{"formula": "BiAgFr2Br5Cl", "sg": "I4mm", "xc": "DFT (PBEsol)", "conventional cell volume [Å³]": 689.6, "number of formula units Z": 2, "volume per atom [Å³]": 34.48}